Computed values

crystal	space group	theory	result
Hf₂TiS₆	C2/m, No. 12	r²SCAN+D3(BJ)	cell volume 380.6 Å³; number of formula units Z 2
zinc-blende BeS	F-43m	rev-vdW-DF2	cell volume (Z = 4) 115.1 Å³
Zn4SSe2Te	Aem2	PET-OMat-S (machine-learned potential)	cell volume 771.9 Å³; number of formula units Z 4
Ga3P2As	I-4m2	PBE	cell volume 260.9 Å³; number of atoms in the cell 12
ordered W₀.₇₅Mo₀.₂₅S₂	Imm2, No. 44	GFN1-xTB (tight binding)	cell volume 411.8 Å³; number of atoms in the cell 24; volume per atom 17.16 Å³
cubic perovskite calcium zirconium trioxide	-	LDA	cell volume (5 atoms) 67.19 Å³
Co4Nb2O9	P-3c1	r2SCAN	cell volume (30 atoms) 322.8 Å³
MgDy₂Ni₂	P4/mbm, No. 127	PBE	cell volume (10 atoms) 200.1 Å³